First-principles data

Within DFT (PBE), ordered Al0.25In0.75P (#215) is found to have a unit cell volume (8 atoms) of 200.2 Å³.

Within r2SCAN+rVV10, rhombohedral perovskite AlLaO3 is found to have a unit cell volume (hexagonal axes) of 324.6 Å³, a number of atoms in the cell of 30 and a volume per atom of 10.82 Å³.

TaCa6O8 (#225) was studied in DFT (r2SCAN), where its unit cell volume (60 atoms) equals 852.6 Å³.

Within HSEsol+SOC, ordered Nb0.8Ta0.2C (#87) is found to have a unit cell volume of 217.5 Å³ and a number of atoms in the cell of 20.

ordered Sr0.25Ca0.75Ag2 (#5) was studied in PET-OMAD-S (machine-learned potential), where its unit cell volume (24 atoms) equals 548.0 Å³ and its volume per atom equals 22.83 Å³.

InScO2 (#160) was studied in r2SCAN+rVV10, where its unit cell volume (hexagonal axes) equals 177.6 Å³, its number of formula units Z equals 3 and its volume per atom equals 14.80 Å³.

Within DFT (PBEsol), AgCu2Y3 (#123) is found to have a unit cell volume (6 atoms) of 126.3 Å³ and a volume per atom of 21.05 Å³.

MgLa2 (#189) was studied in DFT (r2SCAN), where its unit cell volume (Z = 3) equals 295.8 Å³ and its volume per atom equals 32.87 Å³.

Within r2SCAN+rVV10, GeWO5 (Cc) is found to have a unit cell volume of 1530 Å³ and a number of formula units Z of 20.

Within GFN1-xTB (tight binding), GeSi7C2 (#160) is found to have a unit cell volume (hexagonal axes) of 537.5 Å³ and a number of formula units Z of 3.

Pt3Pr (#221) was studied in DFT (r2SCAN), where its unit cell volume (4 atoms) equals 73.76 Å³ and its volume per atom equals 18.44 Å³.

Within BEEF-vdW, Ag2SbAlSe4 (#82) is found to have a unit cell volume (Z = 2) of 467.7 Å³.

SnGaZr4C2 (#187) was studied in DFT (r2SCAN), where its unit cell volume (Z = 1) equals 140.3 Å³.

beta-La was studied in MACE-MPA-0 (machine-learned potential), where its unit cell volume equals 147.2 Å³ and its number of atoms in the cell equals 4.

Within DFT (PBEsol), Ta2O5 (#55) is found to have a unit cell volume (14 atoms) of 243.8 Å³.

NbBaO2S (#123) was studied in DFT (PBE), where its unit cell volume (Z = 1) equals 87.37 Å³.